Computed values

| Compound | Space group | Method | Volume of the conventional unit cell (28 atoms) [Å³] |
|---|---|---|---|
| Ag4S3 | I41/amd, #141 | HSE06 | 694.5 |